Calculated properties

The (10-10) face of Hf₂ZnN [P6₃/mmc, No. 194] was studied in PBEsol, where its surface energy equals 1.73 J/m2.
Within r2SCAN, the (111) surface of Nb3Re [Fm-3m] is found to have a surface energy of 2.90 J/m2.
Within r2SCAN, the (221) face of Sn₂Ge₃SiO₁₂ [Cmm2, No. 35] is found to have a surface energy of 1.07 J/m2.
The (301) face of ordered KGa₀.₅Al₀.₅Sn₂ [P2₁, No. 4] was studied in r2SCAN, where its surface energy equals 0.52 J/m2.
Within r2SCAN, the (001) face of Ba₂Ir₃O₁₀ [C2/m, No. 12] (terminated by a half layer of O, with IrO₂ beneath) is found to have a surface energy of 0.79 J/m2.
Within r2SCAN, the (101) surface of NbGa3 [I4/mmm] is found to have a surface energy of 1.46 J/m2.
Within r2SCAN, the (110) face of SrCu₉Al₄ [I4/mcm, No. 140] is found to have a surface energy of 1.45 J/m2.
Within r2SCAN, the (21-30) surface of Hf3Co2Au3 [P-62m] is found to have a surface energy of 1.93 J/m2.
Within r2SCAN, the (001) surface of Sr2Ru2Al2B [I4/mmm] is found to have a surface energy of 0.32 J/m2.
Within r2SCAN, the (110) face of Cu₁₂ZnAl₂GeS₁₆ [I-42m, No. 121] is found to have a surface energy of 0.58 J/m2.
Within r²SCAN+rVV10, the (01-12) face of Zn₃In₂Se₆ [R3, No. 146] is found to have a surface energy of 0.64 J/m2.
The (100) surface of CdIn4Al2As4Se4 [I-4m2] was studied in r²SCAN+rVV10 (remark: may be polar), where its surface energy equals 0.68 J/m2.
Within r2SCAN, the (11-2) surface of Au2InAl [P21/m] is found to have a surface energy of 0.72 J/m2.
Within r2SCAN, the (210) face of β-NaFeO2-type magnesium tin nitride is found to have a surface energy of 1.87 J/m2.
Within r2SCAN, the (211) face of Y₂NiIr [Fm-3m, No. 225] (nonmagnetic calculation) is found to have a surface energy of 1.43 J/m2.
Within r2SCAN, the (131) surface of Sc6C2NS3 [C2/m] (ending in 3 Sc over C2NS3) is found to have a surface energy of 0.96 J/m2.